r2SCAN run on Ba3NiRu2Ir3Sb2As4 (P1, triclinic) finished: volume of the unit cell (15 atoms) = 338.6 Å³
PET-OMat-S (machine-learned potential) run on TiNiGeV (Pmn21) finished: volume of the unit cell (8 atoms) = 111.4 Å³, volume per atom = 13.93 Å³
HSE06 run on NaSbS2 (C2/c, monoclinic) finished: volume of the unit cell (16 atoms) = 392.7 Å³
PBEsol run on LuPb2TaO6 (P4/mmm, tetragonal) finished: volume of the unit cell (10 atoms) = 141.5 Å³
PET-OMat-S (machine-learned potential) run on Cs2AgScCl6 (Fm-3m) finished: volume of the unit cell (Z = 4) = 1191 Å³, volume per atom = 29.77 Å³
SevenNet-0 (machine-learned potential) run on ZrNiAl (P-62m, hexagonal) finished: volume of the unit cell = 145.0 Å³, number of atoms in the cell = 9, volume per atom = 16.11 Å³
rev-vdW-DF2 run on marcasite-type CoTe2 finished: volume of the unit cell = 130.0 Å³, number of atoms in the cell = 6, volume per atom = 21.67 Å³
r2SCAN+D3(BJ)-ATM run on SrSiTeO6 (P-6c2, hexagonal) finished: volume of the unit cell (Z = 2) = 229.1 Å³
r2SCAN run on MgZr2Ga2 (P4/mbm, tetragonal) finished: volume of the unit cell (10 atoms) = 193.0 Å³, volume per atom = 19.30 Å³
HSE06 run on Y2CuPt (Fm-3m, cubic) finished: volume of the unit cell = 337.4 Å³, number of atoms in the cell = 16
MACE-MPA-0 (machine-learned potential) run on Mg3Pt2In2 (R-3m, rhombohedral) finished: volume of the unit cell (hexagonal axes) = 412.5 Å³, number of atoms in the cell = 21, volume per atom = 19.64 Å³
PET-OMat-S (machine-learned potential) run on Pb2ZnSTe2 (P3m1) finished: volume of the unit cell (Z = 1) = 216.1 Å³
PBE run on TiTaRu2 (Fm-3m, cubic) finished: volume of the unit cell = 245.4 Å³, number of atoms in the cell = 16
PBEsol run on Nb6Cr5Ni (Immm, orthorhombic) finished: volume of the unit cell = 343.3 Å³, number of atoms in the cell = 24
MS-PBEl run on ZrNbAs2 (P-6m2) finished: volume of the unit cell (8 atoms) = 152.9 Å³
r2SCAN run on Gd3GaO (Pm-3m) finished: volume of the unit cell = 108.1 Å³, number of formula units Z = 1
B3LYP run on Al27AsP26 (F-43m, cubic) finished: volume of the unit cell = 4555 Å³, number of formula units Z = 4
PET-OMat-S (machine-learned potential) run on TiCo2P2 (P-3m1, trigonal) finished: volume of the unit cell (5 atoms) = 65.43 Å³, volume per atom = 13.09 Å³
PBE run on Mg4Hg3O7 (R-3m) finished: volume of the unit cell (hexagonal axes, 42 atoms) = 496.1 Å³
r2SCAN+rVV10 run on Ca3(CN2)Te2 (C2/m, monoclinic) finished: volume of the unit cell = 367.0 Å³, number of formula units Z = 2, volume per atom = 22.94 Å³
PBEsol run on rock-salt LiBr finished: volume of the unit cell (8 atoms) = 158.3 Å³
r2SCAN run on AgP3H6 (I212121, orthorhombic) finished: volume of the unit cell (Z = 4) = 675.6 Å³
r2SCAN run on KGaI2 (P4/mmm, tetragonal) finished: volume of the unit cell = 160.8 Å³, number of formula units Z = 1
PBEsol run on ScIn2AlN4 (Cm, monoclinic) finished: volume of the unit cell = 220.3 Å³, number of formula units Z = 2
PBEsol run on Y2PdPtAs2 (Pmc21) finished: volume of the unit cell = 233.8 Å³, number of atoms in the cell = 12, volume per atom = 19.48 Å³
r2SCAN+D3(BJ) run on C22H24S2 (P-1) finished: volume of the unit cell (48 atoms) = 436.6 Å³
PBEsol run on VRuPtAu (Pmmm, orthorhombic) finished: volume of the unit cell = 57.83 Å³, number of atoms in the cell = 4
r2SCAN run on Pd5AuCu2 (I4/mmm, tetragonal) finished: volume of the unit cell (Z = 2) = 231.5 Å³
PBEsol run on α-quartz GeO2 (P3221) finished: volume of the unit cell (Z = 3) = 122.6 Å³
r2SCAN run on Pt6CuSn (P4/mmm, tetragonal) finished: volume of the unit cell = 122.9 Å³, number of atoms in the cell = 8, volume per atom = 15.36 Å³
PBEsol run on MnF3 (Pm-3m, cubic) finished: volume of the unit cell = 55.66 Å³, number of atoms in the cell = 4
optB86b-vdW run on ScSF (Pmmn, orthorhombic) finished: volume of the unit cell (6 atoms) = 111.2 Å³, volume per atom = 18.54 Å³